CoO₆Sr₃Y (space group R3̄c) / r2SCAN+U / entropy of lattice vibrations at 50 K 12 J/(mol K) / entropy of lattice vibrations at 100 K 55 J/(mol K) / entropy of lattice vibrations at 200 K 153 J/(mol K) / entropy of lattice vibrations at 298 K 235 J/(mol K) / entropy of lattice vibrations at 600 K 407 J/(mol K) / entropy of lattice vibrations at 1000 K 543 J/(mol K)
As₄BaSr₂ (space group Fdd2) / r2SCAN+rVV10 / entropy of lattice vibrations at 50 K 42.7 J/(mol K) / entropy of lattice vibrations at 100 K 117.6 J/(mol K) / entropy of lattice vibrations at 200 K 222.6 J/(mol K) / entropy of lattice vibrations at 298 K 288.4 J/(mol K) / entropy of lattice vibrations at 600 K 408.8 J/(mol K) / entropy of lattice vibrations at 1000 K 497.7 J/(mol K)